According to HSE06+D3(BJ), C12H4I4Te2S4 in P-1 has a unit-cell volume (26 atoms) of 497.3 Å³ and a volume per atom of 19.13 Å³. According to DFT-HSE06, BaLaMnO₄ in I4mm, No. 107 has a conventional cell volume (14 atoms) of 201.7 Å³. According to DFT-r2SCAN, CrV₃ in P4/mmm, No. 123 has a volume of the conventional unit cell of 50.86 Å³ and a number of formula units Z of 1. At the DFT-r2SCAN level, MoCoZn in F-43m shows a unit cell volume of 174.5 Å³ and a number of formula units Z of 4. At the HISS level, Mo₂NbSi₈W in P4/mmm, No. 123 shows a unit cell volume (Z = 1) of 160.8 Å³. According to DFT-PBEsol, AgMgY₂ in Fm-3m, No. 225 has a unit cell volume (16 atoms) of 392.6 Å³. According to MACE-MPA-0 (machine-learned potential), BeCu₂I₄ in I-42m, No. 121 has a volume of the conventional unit cell of 429.1 Å³ and a number of formula units Z of 2. According to DFT-PBEsol, ZrAgGe in I4/mmm has a unit cell volume of 214.8 Å³, a number of formula units Z of 4 and a volume per atom of 17.90 Å³. According to DFT-r2SCAN, beta-cristobalite AlPO4 in F-43m has a conventional cell volume of 420.4 Å³ and a number of formula units Z of 4. According to r2SCAN+U, Rb4Ni3F10 in I4/mmm has a volume of the unit cell of 500.5 Å³ and a number of formula units Z of 2. According to r2SCAN+D3(BJ), O₂Ta in P-3m1, No. 164 has a unit-cell volume (3 atoms) of 37.40 Å³. According to GFN1-xTB (tight binding), Al4NPAs2 in P-42m has a unit cell volume (Z = 1) of 151.0 Å³. At the DFT-HSE06 level, Cu₂S₂SeSn in Cc, No. 9 shows a unit cell volume of 513.6 Å³ and a number of atoms in the cell of 24. At the DFT-HSE06 level, MnFePtPd in Imm2 (remark: doubtful: it relaxed to a cell whose proportions differ from the given one's by over 8%) shows a unit cell volume (Z = 2) of 120.2 Å³ and a volume per atom of 15.03 Å³. At the vdW-DF3-opt2 level, CdHg₂SeTe₂ in P3m1, No. 156 shows a cell volume of 201.6 Å³ and a number of formula units Z of 1. According to DFT-r2SCAN, Al₃PdZr₂ in P6₃/mmc, No. 194 has a cell volume of 208.0 Å³, a number of atoms in the cell of 12 and a volume per atom of 17.33 Å³. According to r2SCAN+rVV10, Cl₆NpPbTl in P-31c, No. 163 has a volume of the conventional unit cell of 601.9 Å³ and a number of formula units Z of 2. At the DFT-r2SCAN level, Al2O2(O2) in P-1 shows a conventional cell volume (18 atoms) of 157.5 Å³ and a volume per atom of 8.750 Å³. At the DFT-PBEsol level, AuBa₂Cu in Amm2, No. 38 shows a unit cell volume (8 atoms) of 250.9 Å³. According to MACE-MPA-0 (machine-learned potential), GaInMg₄N₈P₂ in Pm, No. 6 has a cell volume of 187.3 Å³ and a number of formula units Z of 1. At the DFT-r2SCAN level, Au₆GeSr in R-3m, No. 166 shows a unit cell volume (hexagonal axes, 24 atoms) of 529.6 Å³ and a volume per atom of 22.07 Å³. At the DFT-PBEsol level, PdAu2 in C2/m shows a unit cell volume of 193.3 Å³ and a number of atoms in the cell of 12. At the DFT-r2SCAN level, W2B3 in Imm2 shows a cell volume (Z = 2) of 97.21 Å³. According to DFT-r2SCAN, Ga₂Te₅ in C2/m, No. 12 has a volume of the conventional unit cell (14 atoms) of 491.8 Å³ and a volume per atom of 35.13 Å³. According to DFT-r2SCAN, B₂Ir₅Sc₂Sn in P4/mbm, No. 127 has a unit cell volume (Z = 2) of 281.6 Å³. According to DFT-PBEsol, CrP₈Ta in C2, No. 5 has a unit cell volume of 316.3 Å³ and a number of formula units Z of 2. According to DFT-PBEsol, C₆CrSi₄W in P3m1, No. 156 has a volume of the unit cell of 130.7 Å³ and a number of formula units Z of 1. According to PET-OMat-S (machine-learned potential), ordered In₀.₅Ga₀.₂₅Al₀.₂₅As in Pm, No. 6 has a cell volume V (8 atoms) of 212.8 Å³. According to MACE-MPA-0 (machine-learned potential), PtCuAl4 in R-3m has a unit cell volume (hexagonal axes, 18 atoms) of 302.4 Å³. At the DFT-r2SCAN level, AgCd₂In in F-43m, No. 216 shows a unit cell volume of 344.5 Å³ and a number of formula units Z of 4. According to DFT-r2SCAN, Ga₁₀La₂Pt in I4/mmm, No. 139 has a cell volume (26 atoms) of 508.8 Å³. At the r2SCAN+U+rVV10 level, Br₅MnTl₂ in P4/mmm, No. 123 shows a volume of the unit cell (8 atoms) of 259.8 Å³.